compound; symmetry; theory; α_V/3 (300 K) [ppm/K]; thermodynamic Grüneisen parameter γ_th at 300 K; isobaric heat capacity C_p at T = 300 K [J/(mol K)]; entropy at 298.15 K [J/(mol K)]
tetragonal Cu2InBS4; No. 82; DFT (PBEsol); 8.147; 1.134; 171.44; 217.36